First-principles data

* zinc-blende silicon carbide, n-type carriers: PBEsol on HSE06 bands (remark: The power factor isn't converged with the carriers' mesh of wavevectors) total DOS mass m$_d$* at room temperature 0.66 m_e, effective DOS N$_{eff}$ (T = 300 K) 1.3 ×10¹⁹ per cm³, modelled thermopower at room temperature for a carrier density of 1 × 10¹⁸ cm⁻³ -390 μV K⁻¹, PF_max (model, 300 K) 140 μW/(cm K²), ε$_∞$ 6.30, static dielectric constant 9.6